DFT results

[Boltzmann transport at a constant relaxation time (r2SCAN's bands fitted to HSE06's, with spin-orbit coupling)] magnesium cadmium antimonide MgCd3Sb8 (C222, #21), temperature: 300, bands: hse06, doping: 19: Seebeck coefficient at 300 K and an electron concentration of 10¹⁹ cm⁻³ in the constant relaxation time approximation = -113 μV/K, electron inertial (conductivity) effective mass at 300 K for n = 10¹⁹ cm⁻³ = 0.18 m_e, electron Fermi-surface complexity factor (carrier density 10¹⁹ cm⁻³, T = 300 K) = 1.1, maximum n-type power factor at 300 K (τ = 10 fs) = 2.0 μW/(cm K²), maximum n-type power factor along the best axis at 300 K (τ = 10 fs) = 3.5 μW/(cm K²), thermoelectric power factor (PF) anisotropy ratio, best/worst axis, with electron doping optimized for the best axis (T = 300 K) = 3.1